compound & space group & system & theory & remark & result \\
\hline
YCo$_{2}$CmO$_{6}$ & No. 26 & - & r²SCAN+U & - & mean Bader basin volume (Y) 11.7 Å³; mean Bader basin volume (Co) 7.2 Å³; mean Bader basin volume (Cm) 15.5 Å³; mean Bader basin volume (O) 10.8 Å³ \\
Pnma Cd2GeAs4(001) on Fm-3m SrO(100) & - & - & r²SCAN+rVV10 & - & work of separation 0.351 J/m²; shortest distance across 3.40 Å; interface dipole 0.628 eV \\
La8RuRh2 & C2/m & - & r²SCAN & - & interband ε2 (3 eV) 11; interband ε2 (5 eV) 5.5 \\
Cu$_{2}$InTm$_{2}$ & No. 127 & (100) slab, top layer Tm, then Cu & r²SCAN & - & surface energy 1.47 J/m² \\
amorphous Si50K30Na20 oxide & - & - & r²SCAN+rVV10 & a learned potential made the glass & density 2.39 g/cm³ \\
Br$_{5}$ClCrCs$_{2}$ & No. 107 & +2.4% biaxial strain in the (001) plane & PBEsol+DMFT & - & largest lasting moment of a d shell in the paramagnet 3.124 μB; largest instantaneous moment of a d shell 3.361 μB \\
Cd$_{2}$CsNa$_{2}$O$_{4}$Rb & No. 5 & +2.4% biaxial strain in the (001) plane & HSE & - & theoretical smallest direct gap 2.593 eV \\
MgPt$_{2}$ScSr & No. 119 & on the lattice of SrMgTiPt2 & r²SCAN & without LO-TO splitting & highest zone-center phonon 324 cm⁻¹ \\
Cu2ZnIn2S5 & Cm & holes & HSE06+SOC & - & Seebeck coefficient at 300 K (doping 1e+18 per cm³) 521 μV/K; Seebeck coefficient at 300 K (doping 1e+19 per cm³) 322 μV/K; Seebeck coefficient at 300 K (doping 1e+20 per cm³) 129 μV/K; Seebeck coefficient at 300 K (doping 1e+21 per cm³) 34 μV/K \\
AgBa$_{4}$CuO$_{6}$ & No. 63 & - & r²SCAN & - & electron effective mass 4.50 electron masses \\
tantalum monophosphide (TaP) & No. 109 & - & r²SCAN & - & elastic constant (C11) 380 GPa; elastic constant (C12) 165 GPa; elastic constant (C13) 137 GPa; elastic constant (C33) 312 GPa; elastic constant (C44) 123 GPa; elastic constant (C66) 204 GPa \\
CoFeO$_{5}$Y & No. 14 & - & r²SCAN+U & - & elastic constant (C11) 355 GPa; elastic constant (C12) 133 GPa; elastic constant (C13) 121 GPa; elastic constant (C22) 228 GPa; elastic constant (C23) 125 GPa; elastic constant (C33) 366 GPa \\
BeCd$_{4}$Te$_{6}$Zn & No. 8 & - & GGA-PBEsol & doubtful & mean electronic relative permittivity 8.507; long-wavelength refractive index (mean over directions) 2.917 \\
O$_{4}$SnTi & No. 113 & - & r²SCAN & - & shear modulus 107 GPa; Young's modulus 275 GPa \\
Co$_{2}$NSbSr & No. 63 & - & r²SCAN & metallic, and in good metals electrons carry most of the heat & bulk over shear modulus 1.34; longitudinal sound speed 4.38 km/s; transverse sound speed 2.68 km/s; mean sound speed 2.96 km/s; Debye temperature 344 K; minimum lattice thermal conductivity 0.82 W/(m K) \\
La$_{4}$SbTe$_{7}$ & No. 115 & - & r²SCAN+rVV10 & - & absorption of a small sphere in water (400 to 700 nm) 11 μm²/μm³; absorption of a small sphere in water (700 to 1350 nm) 13 μm²/μm³ \\
L12 MnPd3 & Pm-3m & - & r²SCAN & - & quadrupole coupling size (Pd) 39.8 MHz; highest NQR line (Pd) 11.8 MHz \\
Co$_{3}$SiU$_{2}$ & No. 194 & start: r²SCAN & G0W0@r²SCAN & - & lifetime of electrons at 2 eV by G0W0 2.4 fs; inelastic mean free path of electrons at 2 eV by G0W0 0.2 nm; lifetime of holes at 2 eV by G0W0 4.8 fs; inelastic mean free path of holes at 2 eV by G0W0 0.5 nm; inelastic mean free path of electrons at 5 eV by G0W0 0.4 nm \\
La$_{2}$O$_{6}$VZn & No. 148 & - & r²SCAN+rVV10 & - & largest spin moment on one atom 0.832 μB \\
Cu$_{4}$ScTiZn$_{2}$ & No. 123 & - & r²SCAN & - & mean Bader charge (Sc) 1.54 e; mean Bader charge (Ti) 1.37 e; mean Bader charge (Cu) -0.66 e; mean Bader charge (Zn) -0.14 e \\
AsCaClSr & No. 160 & - & HSE & - & theoretical smallest direct gap 2.096 eV \\
MgSb4Se7 & C2/m & - & r²SCAN+SOC & The undoped crystal's own electrons and holes change the coefficient by 10 μV/K or more up to 10¹⁸ per cm³ at 600 K and up to 10¹⁹ at 900 K, and the second set's often at heavier doping and lower temperature too. Those values, of which some even have their sign reversed, hang on the gap, and on giving electrons and holes the same relaxation time. r2SCAN usually makes a gap too narrow. HSE06 gives these bands a gap of 0.57 eV & undoped Seebeck coefficient (third, 300 K) -77 μV/K; undoped Seebeck coefficient (third, 600 K) -21 μV/K; undoped Seebeck coefficient (third, 900 K) -11 μV/K \\
calcium nitride bromide (Ca$_{2}$NBr) & No. 166 & - & PET-OMAD-S (machine-learned potential) & - & elastic Debye temperature 397.1 K \\
PtSn$_{2}$/GaAs(001) contact & - & - & r²SCAN & - & interface energy 0.84 J/m² \\